Simulation summary

| Crystal | Symmetry | Functional | Result |
|---|---|---|---|
| La2C2As4ClF | Pm | r²SCAN | theoretical band gap 0.46 eV |
| LiCm(CN2)2 | P2_1/m | r²SCAN | hole mass (at 6° from the normal to the bc plane) 0.71 m_e; hole mass (along b) 1.1 m_e; hole mass (at 6° from c) 5.7 m_e |